Task: estimate the DFT-PBEsol result for K3Mg2F7 in I4/mmm.
Answer: mean atomic volume 13.9 A^3/atom

Q: What does vdW-DF give for zinc-blende MgSe in F-43m (+3% biaxial strain in the (001) plane)?
A: The mean atomic volume is 28.7 A^3/atom.

Q: What does DFT-PBEsol give for ZrTi2Si6 in C222?
A: The mean atomic volume is 14.7 A^3/atom.

Task: estimate the DFT-r2SCAN result for K3GaH6 in Cmc21.
Answer: mean atomic volume 17.4 A^3/atom

Task: estimate the DFT-r2SCAN result for CsTlMo2O8 in P-3m1.
Answer: mean atomic volume 20.9 A^3/atom

Q: What does DFT-HSE06 give for Zr2TiPd2Si3 in Cmc21?
A: The mean atomic volume is 16.1 A^3/atom.

Task: estimate the DFT-r2SCAN result for ScMnFeSi2 in I-4m2.
Answer: mean atomic volume 14.3 A^3/atom

Task: estimate the DFT-r2SCAN result for In2TiO5 in Pnma (no spin).
Answer: mean atomic volume 11.9 A^3/atom

Q: What does DFT-r2SCAN give for BaCaAs2 in P-6m2 (+1% uniaxial strain along [1-100])?
A: The mean atomic volume is 31.7 A^3/atom.

Q: What does rVV10 give for C3H20N4S10 in Fmm2?
A: The mean atomic volume is 13.7 A^3/atom.

Task: estimate the DFT-r2SCAN result for NaTl3Br4 in Cmmm (+1% uniaxial strain along [010]).
Answer: mean atomic volume 35.0 A^3/atom

Task: estimate the DFT-r2SCAN result for Mg2Pd3Sn2 in R3m.
Answer: mean atomic volume 18.4 A^3/atom